Simulation summary

We ran r2SCAN meta-GGA on calcium molybdenum nitride (Ca3MoN4) in No. 31 and found that its highest polar LO phonon frequency is 861 cm-1. When yttrium iron oxide (YFeO3) in No. 194 is calculated with r²SCAN+U and HSE06, the highest polar LO phonon frequency is 729 cm-1. We ran r2SCAN meta-GGA on alpha′-AlH3 and found that its highest polar LO phonon frequency is 1994 cm-1. We ran r2SCAN meta-GGA on NASICON-type CaO24P6Ti4 and found that its highest polar LO phonon frequency is 1239 cm-1. We ran r²SCAN+U and HSE06 on TaVO4 in Cmmm and found that its highest polar LO phonon frequency is 829 cm-1. When bismuth tin telluride (Bi4SnTe7) in No. 164 is calculated with r²SCAN and r²SCAN+rVV10, the highest polar LO phonon frequency is 143 cm-1. We ran r2SCAN meta-GGA on cubic In2S4Zn in No. 227 and found that its highest polar LO phonon frequency is 335 cm-1. We ran r2SCAN meta-GGA on the Ti-Mn-Pt-Al compound TiMnPtAl in No. 216 and found that its highest polar LO phonon frequency is 360 cm-1. When SSe2Zr in No. 11 is calculated with r²SCAN and r²SCAN+rVV10, the highest polar LO phonon frequency is 356 cm-1. We ran r²SCAN and r²SCAN+rVV10 on lanthanum bismuth selenide (LaBiSe3) in No. 11 and found that its highest polar LO phonon frequency is 223 cm-1. When Gd3NOSe2 in No. 12 is calculated with r²SCAN and HSE06, the highest polar LO phonon frequency is 649 cm-1. When cadmium zinc selenide (Cd2ZnSe3) in No. 44 is calculated with r²SCAN and r²SCAN+rVV10, the highest polar LO phonon frequency is 233 cm-1.